DFT results

* TaCoP (Pnma, no. 62), transition: Curie: r2SCAN linear response, Monte Carlo T_C (linear response) 277 K
* Ba2MnCrO6 (R-3m, no. 166), transition: Curie: r2SCAN linear response, Monte Carlo T_C (linear response) 322 K
* Mn2FeSbO6 (R3, no. 146), transition: Curie: r2SCAN linear response, Monte Carlo T_C (linear response) 394 K
* Fe3Ni (Fm-3m), transition: Curie: PBE linear response, Monte Carlo T_C (linear response) 1026 K
* KLaRu2O6 (R32, no. 155), transition: Curie: r2SCAN linear response, Monte Carlo T_C (linear response) 530 K
* TiMnFe2Co4 (I4/mmm, no. 139), transition: Curie: PBE linear response, Monte Carlo T_C (linear response) 1272 K
* TiMn2Ge2 (I4/mmm, no. 139), transition: Curie: PBE linear response, Monte Carlo T_C (linear response) 416 K
* VTcF6 (R-3, no. 148), transition: Curie: r2SCAN linear response, Monte Carlo T_C (linear response) 287 K